Simulation summary

Crystal	Space group	System	Theory	Remark	Result
tetragonal Sr4SbPO	I4mm	valence-band holes	r²SCAN with spin–orbit coupling	-	S (600 K, doping 1e+18 cm⁻³) 576 uV/K; S (600 K, doping 1e+19 cm⁻³) 378 uV/K; S (600 K, doping 1e+20 cm⁻³) 192 uV/K; S (600 K, doping 1e+21 cm⁻³) 70 uV/K
Cu2ZnIn2S5	Cm	electrons	r²SCAN with spin–orbit coupling	The undoped crystal's own electrons and holes change the coefficient by 10 μV/K or more up to 10¹⁸ per cm³ at 600 K and up to 10¹⁹ at 900 K, and the second set's often at heavier doping and lower temperature too. Those values hang on the gap, and on giving electrons and holes the same relaxation time. r2SCAN usually makes a gap too narrow. HSE06 gives these bands a gap of 1.17 eV	S (600 K, doping 1e+18 cm⁻³) -222 uV/K; S (600 K, doping 1e+19 cm⁻³) -147 uV/K; S (600 K, doping 1e+20 cm⁻³) -53 uV/K
tetragonal red lead	-	electrons as charge carriers	r²SCAN with spin–orbit coupling	-	S (600 K, doping 1e+18 cm⁻³) -466 uV/K; S (600 K, doping 1e+19 cm⁻³) -272 uV/K; S (600 K, doping 1e+20 cm⁻³) -109 uV/K
monoclinic Cd2UO5	C2/c	electrons as charge carriers	HSE06 with spin–orbit coupling	The electrons are so heavy that they may hop rather than move in bands, which the calculation assumes	S (600 K, doping 1e+18 cm⁻³) -813 uV/K; S (600 K, doping 1e+19 cm⁻³) -614 uV/K; S (600 K, doping 1e+20 cm⁻³) -415 uV/K; S (600 K, doping 1e+21 cm⁻³) -212 uV/K
AuTe2I	Pmma	electrons	r²SCAN with spin–orbit coupling	The undoped crystal's own electrons and holes change the coefficient by 10 μV/K or more up to 10²⁰ per cm³ at 300 K, up to 10²¹ at 600 K and up to 10²¹ at 900 K, and the second set's often at heavier doping and lower temperature too. Those values, of which some even have their sign reversed, hang on the overlap, and on giving electrons and holes the same relaxation time. r2SCAN can close a real gap. HSE06 gives these bands no gap	S (600 K, doping 1e+19 cm⁻³) 5 uV/K; S (600 K, doping 1e+20 cm⁻³) -4 uV/K; S (600 K, doping 1e+21 cm⁻³) -47 uV/K
orthorhombic lithium gallate	Pna2_1	electrons as charge carriers	HSE06 with spin–orbit coupling	-	S (600 K, doping 1e+18 cm⁻³) -472 uV/K; S (600 K, doping 1e+19 cm⁻³) -277 uV/K; S (600 K, doping 1e+20 cm⁻³) -109 uV/K
triclinic ZnInGaTeS3	P1	electrons as charge carriers	HSE06 with spin–orbit coupling	-	S (600 K, doping 1e+18 cm⁻³) -395 uV/K; S (600 K, doping 1e+19 cm⁻³) -207 uV/K; S (600 K, doping 1e+20 cm⁻³) -84 uV/K
rhombohedral ordered GeTe0.875Se0.125	R3m	valence-band holes	r²SCAN with spin–orbit coupling	The undoped crystal's own electrons and holes change the coefficient by 10 μV/K or more up to 10¹⁸ per cm³ at 600 K and up to 10¹⁹ at 900 K, and the second set's often at heavier doping and lower temperature too. Those values hang on the gap, and on giving electrons and holes the same relaxation time. r2SCAN usually makes a gap too narrow. HSE06 gives these bands a gap of 0.52 eV	S (600 K, doping 1e+18 cm⁻³) 312 uV/K; S (600 K, doping 1e+19 cm⁻³) 382 uV/K; S (600 K, doping 1e+20 cm⁻³) 203 uV/K; S (600 K, doping 1e+21 cm⁻³) 57 uV/K
monoclinic Y3ScS6	P2_1/m	electrons as charge carriers	HSE06 with spin–orbit coupling	-	S (600 K, doping 1e+18 cm⁻³) -562 uV/K; S (600 K, doping 1e+19 cm⁻³) -364 uV/K; S (600 K, doping 1e+20 cm⁻³) -174 uV/K; S (600 K, doping 1e+21 cm⁻³) -36 uV/K
orthorhombic zinc orthotitanate	Imma	valence-band holes	HSE06 with spin–orbit coupling	-	S (600 K, doping 1e+18 cm⁻³) 660 uV/K; S (600 K, doping 1e+19 cm⁻³) 463 uV/K; S (600 K, doping 1e+20 cm⁻³) 270 uV/K; S (600 K, doping 1e+21 cm⁻³) 122 uV/K
YZn3N3	P63/mmc	electrons	HSE06 with spin–orbit coupling	-	S (600 K, doping 1e+18 cm⁻³) -376 uV/K; S (600 K, doping 1e+19 cm⁻³) -190 uV/K; S (600 K, doping 1e+20 cm⁻³) -62 uV/K
L12 yttrium trialuminide	Pm-3m	valence-band holes	r²SCAN with spin–orbit coupling	The undoped crystal's own electrons and holes change the coefficient by 10 μV/K or more up to 10²¹ per cm³ at 300 K, up to 10²¹ at 600 K and up to 10²¹ at 900 K, and the second set's often at heavier doping and lower temperature too. Those values, of which some even have their sign reversed, hang on the overlap, and on giving electrons and holes the same relaxation time. r2SCAN can close a real gap. HSE06 gives these bands no gap	S (600 K, doping 1e+18 cm⁻³) 0 uV/K; S (600 K, doping 1e+19 cm⁻³) 0 uV/K; S (600 K, doping 1e+20 cm⁻³) 0 uV/K; S (600 K, doping 1e+21 cm⁻³) -1 uV/K
K2NiF4-type barium orthostannate	-	electrons as charge carriers	r²SCAN with spin–orbit coupling	-	S (600 K, doping 1e+18 cm⁻³) -467 uV/K; S (600 K, doping 1e+19 cm⁻³) -273 uV/K; S (600 K, doping 1e+20 cm⁻³) -107 uV/K
orthorhombic BiZnInS4	Imma	electrons as charge carriers	HSE06 with spin–orbit coupling	-	S (600 K, doping 1e+18 cm⁻³) -410 uV/K; S (600 K, doping 1e+19 cm⁻³) -221 uV/K; S (600 K, doping 1e+20 cm⁻³) -90 uV/K
monoclinic ordered SiSe1.5S0.5	Cm	valence-band holes	HSE06 with spin–orbit coupling	-	S (600 K, doping 1e+18 cm⁻³) 701 uV/K; S (600 K, doping 1e+19 cm⁻³) 502 uV/K; S (600 K, doping 1e+20 cm⁻³) 306 uV/K; S (600 K, doping 1e+21 cm⁻³) 121 uV/K
orthorhombic potassium triselenide	Cmc2_1	electrons as charge carriers	HSE06 with spin–orbit coupling	-	S (600 K, doping 1e+18 cm⁻³) -566 uV/K; S (600 K, doping 1e+19 cm⁻³) -369 uV/K; S (600 K, doping 1e+20 cm⁻³) -181 uV/K; S (600 K, doping 1e+21 cm⁻³) -37 uV/K